Crystal  Space group  Case  Theory  Mean frequency-normalised phonon broadening at room temperature from HSE06 Boltzmann transport with one element's atomic mass artificially changed [%]  Wave-like tunneling fraction of κ<sub>L</sub> at room temperature from the HSE06 Boltzmann transport equation with one element's atomic mass altered [%]  Four-phonon scattering fraction for heat-carrying phonons at room temperature (BTE, HSE06, one element's mass changed) [%]  Phonon mean free path at 50% cumulative lattice thermal conductivity at room temperature (BTE, HSE06, one element's mass changed) [nm]
Na<sub>6</sub>Ni<sub>3</sub>Si<sub>34</sub>  R-3m  temperature: 300, mass of: Na, mass: 28.1  Boltzmann equation in the hybrid HSE06, with Na's mass set to 28.1  0.92  6.06  10.9  113.6